DFT results

MgSeO4 in Cmcm, at 600 K by r2SCAN → median free path (heat carriers) 9.6 nm, median speed (heat carriers) 3.1 km/s, median lifetime (heat carriers) 3.2 ps
Ir1 Li1 Na2 O4 in No. 10, T/K = 600 by r2SCAN → median free path (heat carriers) 6.5 nm, median speed (heat carriers) 3.0 km/s, median lifetime (heat carriers) 2.1 ps
ordered ZnGe<sub>0.5</sub>Si<sub>0.5</sub>As<sub>2</sub> in No. 82, T/K = 300 by r2SCAN → median free path (heat carriers) 250 nm, median speed (heat carriers) 2.6 km/s, median lifetime (heat carriers) 70 ps
Bi2 Ca1 Sr1 Zn1 in No. 36, T/K = 300 by r2SCAN+rVV10 → median free path (heat carriers) 20 nm, median speed (heat carriers) 1.6 km/s, median lifetime (heat carriers) 13 ps
KScSeS in R3m, at 600 K by r2SCAN → median free path (heat carriers) 7.0 nm, median speed (heat carriers) 2.5 km/s, median lifetime (heat carriers) 2.8 ps
Ca3 O6 Rh1 Sc1 in No. 167, T/K = 300 by r2SCAN → median free path (heat carriers) 13 nm, median speed (heat carriers) 3.6 km/s, median lifetime (heat carriers) 3.3 ps
H1 Sb1 Sr2 in No. 129, T/K = 600 by r2SCAN+rVV10 → median free path (heat carriers) 7.5 nm, median speed (heat carriers) 1.9 km/s, median lifetime (heat carriers) 4.3 ps
molybdenum sulfoselenide in No. 187, T/K = 600 by r2SCAN+rVV10 → median free path (heat carriers) 67 nm, median speed (heat carriers) 3.3 km/s, median lifetime (heat carriers) 15 ps
CaCo(CO3)2 in R-3, at 300 K by r2SCAN+U → median free path (heat carriers) 17 nm, median speed (heat carriers) 3.5 km/s, median lifetime (heat carriers) 4.3 ps
F2 Na1 O2 V1 in No. 4, T/K = 300 by r2SCAN → median free path (heat carriers) 3.1 nm, median speed (heat carriers) 2.7 km/s, median lifetime (heat carriers) 1.2 ps
A15 Nb<sub>3</sub>Ir, T/K = 600 by r2SCAN → median free path (heat carriers) 28 nm, median speed (heat carriers) 2.6 km/s, median lifetime (heat carriers) 12 ps
huntite-type YGa3(BO3)4 in R32, at 600 K by r2SCAN → median free path (heat carriers) 4.6 nm, median speed (heat carriers) 3.1 km/s, median lifetime (heat carriers) 1.3 ps
Al1 Bi2 Ni1 O6 in No. 146, T/K = 600 by r2SCAN+U → median free path (heat carriers) 23 nm, median speed (heat carriers) 2.5 km/s, median lifetime (heat carriers) 8.1 ps
Mn2 Na14 O9 in No. 147, T/K = 300 by r2SCAN+U → median free path (heat carriers) 41 nm, median speed (heat carriers) 3.5 km/s, median lifetime (heat carriers) 8.8 ps
Ag1 N2 P1 in No. 122, T/K = 300 by r2SCAN → median free path (heat carriers) 140 nm, median speed (heat carriers) 3.3 km/s, median lifetime (heat carriers) 46 ps
ordered Hf<sub>0.5</sub>Zr<sub>0.5</sub>O<sub>2</sub> in No. 65, T/K = 600 by r2SCAN → median free path (heat carriers) 14 nm, median speed (heat carriers) 3.5 km/s, median lifetime (heat carriers) 3.8 ps
Mn2 P2 S7 in No. 5, T/K = 600 by r2SCAN → median free path (heat carriers) 19 nm, median speed (heat carriers) 2.3 km/s, median lifetime (heat carriers) 7.7 ps
ordered GaSb<sub>0.125</sub>As<sub>0.875</sub> in No. 216, T/K = 600 by r2SCAN → median free path (heat carriers) 110 nm, median speed (heat carriers) 2.5 km/s, median lifetime (heat carriers) 37 ps
sulvanite-type copper niobium sulfide, T/K = 600 by r2SCAN → median free path (heat carriers) 24 nm, median speed (heat carriers) 2.2 km/s, median lifetime (heat carriers) 8.1 ps
O9 P2 Te2 in No. 9, T/K = 300 by r2SCAN → median free path (heat carriers) 43 nm, median speed (heat carriers) 2.6 km/s, median lifetime (heat carriers) 16 ps
samarium oxide bromide in No. 129, T/K = 300 by r2SCAN+rVV10 → median free path (heat carriers) 20 nm, median speed (heat carriers) 2.5 km/s, median lifetime (heat carriers) 7.6 ps
yttrium disulfide in No. 14, T/K = 600 by r2SCAN → median free path (heat carriers) 6.0 nm, median speed (heat carriers) 2.8 km/s, median lifetime (heat carriers) 2.1 ps
LaTaN3 in Cm, at 300 K by r2SCAN → median free path (heat carriers) 37 nm, median speed (heat carriers) 2.9 km/s, median lifetime (heat carriers) 13 ps
As2 Ba1 O6 in No. 193, T/K = 300 by r2SCAN → median free path (heat carriers) 31 nm, median speed (heat carriers) 3.1 km/s, median lifetime (heat carriers) 13 ps